Computed values

ordered SnCd2Se0.5Te2.5 (P3m1); HISS; volume of the unit cell (12 atoms) 338.8 Å³; volume per atom 28.23 Å³
Zr3SrCa2O9 (P4/mmm); PBE; unit cell volume (Z = 1) 214.1 Å³
SrTiO3 (Amm2); r2SCAN; cell volume V 119.6 Å³; number of formula units Z 2
GaNiTb (Pnma); PBE; volume of the conventional unit cell 218.5 Å³; number of atoms in the cell 12; volume per atom 18.21 Å³